DFT results

Formula	Space group	Case	Method	Remark	Result
skutterudite CoAs3	Im-3	Co vacancy	r²SCAN with HSE06 band edges	further charges may be stable	N_unpaired (q = -2) 1
CsIO3	#160	electrons in the conduction band	r²SCAN+SOC	-	S (300 K, doping 1e+18 cm⁻³) -451 uV/K; S (300 K, doping 1e+19 cm⁻³) -256 uV/K; S (300 K, doping 1e+20 cm⁻³) -91 uV/K; S (300 K, doping 1e+21 cm⁻³) -34 uV/K
ordered Ba0.5Sr0.5PtSn2	#38	-	r²SCAN	-	CIELAB lightness L* 72; a* (CIELAB colour) 0.00; yellowness (b*) -1; chroma in the CIE L*a*b* colour space 1
a-Ge50S5Te45	-	-	r²SCAN	a learned potential made the glass	static relative permittivity εr 29.8
WAs6O12	#148	-	HSE	-	theoretical smallest direct band-gap energy Eg,dir 3.63 eV; theoretical Eg (with SOC) 3.39 eV
Nb5Rh	#65	-	r²SCAN	-	Fermi-level density of states 0.78 per eV per atom
YPb3/Si (001) metal-semiconductor junction	-	-	r²SCAN with HSE06 band edges	this method failed its lab check	Schottky barrier height for electrons 0.25 eV; Schottky barrier height for holes 0.87 eV
Ni2ScTaO6	#146	-	r²SCAN+U	-	rigidity modulus 83.9 GPa; tensile modulus 220 GPa; Poisson's ratio (μ) 0.31; mass density 6.72 g/cc; bulk modulus B 192 GPa; elastic anisotropy (universal index) 0.04
baddeleyite-type HfO2	-	Sc dopant on a Hf site next to an In dopant on a Hf site (Sc_Hf–In_Hf)	PBE0	the host may rearrange around In_Hf–Sc_Hf(+1); the host may rearrange around In_Hf(+1)	Eb (In_Hf¹⁺ + Sc_Hf⁰ -> (In_Hf-Sc_Hf)¹⁺, positive if bound) 0.22 eV
Ba4TeSeI2	#10	-	r²SCAN+rVV10	-	⟨V_Bader⟩(Ba) 30.6 Å^3; ⟨V_Bader⟩(Te) 52.9 Å^3; ⟨V_Bader⟩(Se) 43.7 Å^3; ⟨V_Bader⟩(I) 52.3 Å^3
Ti2ON2	#1	-	r²SCAN	-	cell volume per atom 10.5 A^3/atom
anti-CdI2-type Ti2O	-	-	r²SCAN	-	ħω_max 65 meV